Simulation summary

r2SCAN with HSE06 band edges predicts that a F atom occupying a Se lattice site in ordered ZnSe0.2S0.8 (No. 119) (optimal growth conditions for forming the defect) has a formation energy (EF = Eg/2) of 0.91 eV.
r2SCAN with HSE06 band edges gives Ca vacancy in CaZrV2O8 (I-4m2) (in the growth that favours it most) (remark: further charges may be stable) a formation energy (EF = Eg/2) of 3.29 eV.